First-principles data

When K2SrPuF8 (I-4m2) is calculated with r2SCAN+U, the other spins edge below the valence band top is 1.22 eV and the other spins edge above the conduction band bottom is 1.00 eV.
We ran r2SCAN+U on Na3Mn3GeO8 (C2/m, #12) and found that its other spins edge below the valence band top is 0.18 eV and its other spins edge above the conduction band bottom is 0.05 eV.
When C16H14CoN8 (P2_1/c, #14) is calculated with r2SCAN+rVV10, the other spins edge below the valence band top is 0.51 eV and the other spins edge above the conduction band bottom is 1.35 eV.
We ran DFT-r2SCAN on NaBa4F10 (C2/m, #12) and found that its other spins edge below the valence band top is 0.00 eV and its other spins edge above the conduction band bottom is 5.82 eV.
When Eu2AmTaO6 (P21/c) is calculated with DFT-r2SCAN, the other spins edge below the valence band top is 3.43 eV and the other spins edge above the conduction band bottom is 1.20 eV.
When Rb3CeSb2Te6 (C2/m) is calculated with r2SCAN+rVV10, the other spins edge below the valence band top is 0.70 eV and the other spins edge above the conduction band bottom is 0.07 eV.
When CsZnNpTe3 (Cmcm, #63) is calculated with r2SCAN+rVV10, the other spins edge below the valence band top is 1.04 eV and the other spins edge above the conduction band bottom is 0.29 eV.
We ran r2SCAN+U on NaLiMoF6 (C2/c, #15) and found that its other spins edge below the valence band top is 2.63 eV and its other spins edge above the conduction band bottom is 1.08 eV.
We ran r2SCAN+U+rVV10 on Cs2VI2Br4 (I4/mmm, #139) and found that its other spins edge below the valence band top is 0.00 eV and its other spins edge above the conduction band bottom is 1.01 eV.
When Sr2RhPuO6 (P2_1/c, #14) is calculated with r2SCAN+U, the other spins edge below the valence band top is 0.10 eV and the other spins edge above the conduction band bottom is 0.91 eV.
When K3Mg2CoF9 (P-3m1, #164) is calculated with r2SCAN+U, the other spins edge below the valence band top is 0.96 eV and the other spins edge above the conduction band bottom is 1.56 eV.
When CdPu4O12 (C2/m, #12) is calculated with r2SCAN+U, the other spins edge below the valence band top is 0.79 eV and the other spins edge above the conduction band bottom is 0.62 eV.